Computed values

Within r²SCAN with spin–orbit coupling, LaCuSnSe3 (P2_1/m) is found to have a spin-orbit-induced spin splitting in the valence band of 0.00 meV, a valence-band linear Rashba/Dresselhaus spin-splitting coefficient of 0.00 eV Å, a conduction-band spin splitting of 0.00 meV and a spin-splitting parameter α of the conduction band of 0.00 eV Å.